With PBEsol, we obtain for Ta2Ge (I4/mcm) a unit-cell volume (Z = 4) of 198.0 Å³ and a volume per atom of 16.50 Å³.

With GFN1-xTB (tight binding), we obtain for SiGe7 (Pmm2) a unit-cell volume (8 atoms) of 192.3 Å³.

With PET-OMAD-S (machine-learned potential), we obtain for AgZnTe$_2$ (No. 8) a unit-cell volume of 231.5 Å³ and a number of atoms in the cell of 8.

Calculations on MoPAs (No. 36) with HISS yield a unit-cell volume of 183.9 Å³ and a number of formula units Z of 4.